| formula | symmetry | system | method | remark | result |
|---|---|---|---|---|---|
| Y3CuO6 | P-1, triclinic | oxygen vacancy (V_O), 2i site, fractional coordinates 0.48, 0.74, 0.98, in equilibrium with the competing phases the host would decompose into | r²SCAN with HSE06 band edges | further charges may be stable | E_form at the VBM (q = +2) -1.05 eV |
| lead sulphide (PbS) | Cmcm, orthorhombic | lead vacancy (V_Pb), defect formation energy minimized over growth conditions | r²SCAN+rVV10 with HSE06 band edges | further charges may be stable | E_form at the VBM (q = +2) 0.15 eV; E_form at the VBM (q = +1) 1.16 eV; E_form at the VBM (q = 0) 1.15 eV; E_form at the VBM (q = -2) 2.02 eV |
| AgScP2Se6 | P-31c | O on Se's site, in the growth that favours it most | r²SCAN+rVV10 with HSE06 band edges | - | E_form at the VBM (q = 0) 0.74 eV; E_form at the VBM (q = -2) 5.72 eV |
| AgMg2InSe4 | I-42m, tetragonal | fluorine atom occupying a selenium lattice site (F_Se), defect formation energy minimized over growth conditions | r²SCAN+rVV10 with HSE06 band edges | - | E_form at the VBM (q = +1) 0.67 eV; E_form at the VBM (q = -1) 3.53 eV |
| MgCdGe2As4 | I-4, tetragonal | germanium-on-magnesium antisite (Ge_Mg), defect formation energy minimized over growth conditions | r²SCAN+rVV10 with HSE06 band edges | - | E_form at the VBM (q = +2) -0.10 eV; E_form at the VBM (q = +1) 0.54 eV; E_form at the VBM (q = 0) 1.34 eV; E_form at the VBM (q = -1) 3.09 eV; E_form at the VBM (q = -2) 4.48 eV |
| Mg5Se4S | Immm, orthorhombic | nitrogen atom occupying a sulfur lattice site (N_S), defect formation energy minimized over growth conditions | r²SCAN with HSE06 band edges | further charges may be stable | E_form at the VBM (q = +1) 2.58 eV; E_form at the VBM (q = 0) 2.31 eV; E_form at the VBM (q = -1) 2.48 eV |
| AgCuInGaTe4 | I-4, tetragonal | magnesium atom occupying a gallium lattice site (Mg_Ga), defect formation energy minimized over growth conditions | r²SCAN+rVV10 with HSE06 band edges | - | E_form at the VBM (q = 0) 0.71 eV; E_form at the VBM (q = -1) 0.73 eV |
| CaFe2O4-type magnesium aluminum oxide | - | nitrogen atom occupying an oxygen lattice site (N_O), 4c site (0.3, 0.25, 0.83), most favorable growth conditions for this defect | r²SCAN with HSE06 band edges | - | E_form at the VBM (q = +1) 1.47 eV; E_form at the VBM (q = 0) 2.56 eV; E_form at the VBM (q = -1) 4.70 eV |
| La3Ga5SnO14 | P321 | O vacancy, site 6g at 0.08 0.23 0.76, in the growth that favours it most | r²SCAN with HSE06 band edges | further charges may be stable; By its imaginary polar vibration the perfect crystal would distort at 0 K, and these numbers are for the undistorted form | E_form at the VBM (q = +2) -4.45 eV; E_form at the VBM (q = +1) -1.09 eV; E_form at the VBM (q = 0) 1.56 eV |
| bismuth orthotantalate (BiTaO4) | Pnna, orthorhombic | chlorine atom occupying an oxygen lattice site (Cl_O), crystallographic site 8e at (0.14, 0.7, 0.01), synthesis conditions most favoring the defect | r²SCAN with HSE06 band edges | further charges may be stable | E_form at the VBM (q = +1) -1.20 eV |
| Ga2Al2As2O9 | Pbam, orthorhombic | arsenic vacancy (V_As), defect formation energy minimized over growth conditions | r²SCAN with HSE06 band edges | further charges may be stable | E_form at the VBM (q = -2) 8.20 eV; E_form at the VBM (q = -3) 10.60 eV |
| copper magnesium tin sulfide (Cu2MgSnS4) | I-42m, tetragonal | magnesium vacancy (V_Mg), defect formation energy minimized over growth conditions | r²SCAN with HSE06 band edges | further charges may be stable | E_form at the VBM (q = 0) 2.25 eV; E_form at the VBM (q = -1) 2.50 eV; E_form at the VBM (q = -2) 2.98 eV |
| Na2HgO2 | I4/mmm, tetragonal | nitrogen atom occupying an oxygen lattice site (N_O), defect formation energy minimized over growth conditions | r²SCAN with HSE06 band edges | - | E_form at the VBM (q = +2) 2.04 eV; E_form at the VBM (q = +1) 2.60 eV; E_form at the VBM (q = 0) 3.42 eV; E_form at the VBM (q = -1) 5.85 eV |
| SrMgP3O2N5 | P2_1/c, monoclinic | nitrogen vacancy (V_N), crystallographic site 4e at (0.32, 0.02, 0.7), synthesis conditions most favoring the defect | r²SCAN with HSE06 band edges | further charges may be stable | E_form at the VBM (q = +1) -0.50 eV; E_form at the VBM (q = 0) 2.45 eV; E_form at the VBM (q = -1) 5.60 eV; E_form at the VBM (q = -2) 11.29 eV; E_form at the VBM (q = -3) 17.15 eV |
| Zn2TaN3 | Cmc2_1, orthorhombic | interstitial tantalum (Ta_i), equilibrated with the crystal's decomposition phases | r²SCAN with HSE06 band edges | further charges may be stable | E_form at the VBM (q = +1) 5.54 eV |
| ZnTaO3F | P-1, triclinic | lithium atom occupying a zinc lattice site (Li_Zn), defect formation energy minimized over growth conditions | r²SCAN with HSE06 band edges | further charges may be stable | E_form at the VBM (q = 0) 2.28 eV; E_form at the VBM (q = -1) 3.51 eV |